First-principles data

Compound  Symmetry  Method  Remark  Magnetic moment [μB per formula unit]
Mn-Fe-Co compound Mn5Fe2Co3  P4/mmm  PBEsol  another spin order may be lower  17.87
Ta-Re compound Ta3Re2  I4/mmm  revTPSS  -  0.00
europium gold silicide EuAu4Si2  Cmmm  r2SCAN  -  0.00
Cu3Au-type HfRh3  -  r2SCANh  -  0.00
CrMnTe2  P-3m1  HSEsol  -  8.52
Ti-Ni-Ga compound Ti6Ni7Ga16  Fm-3m  PBE  -  0.00
MnSn5O12  Pmmm  r2SCAN+rVV10  -  0.00
NiAs-type RhBi  -  r2SCAN  -  0.00
BaAlSi5O2N7  P1  r2SCAN  -  0.00
niobium nickel boride NbNiB2  Pnma  r2SCAN  -  0.00
potassium copper tin silicide K3CuSn2Si2  Pmmn  HSE06  -  0.00
BaPdSi  P213  MS2  -  0.00
plutonium silicide PuSi2  P6/mmm  WC+SOC  not the ground state  4.70
CaEu(CN2)Cl2  Cm  r2SCAN  -  7.0
CsCl-type ScPt  -  r2SCAN  -  0.00
cobalt chloride CoCl2  Fd-3m  r2SCAN+rVV10  -  0.00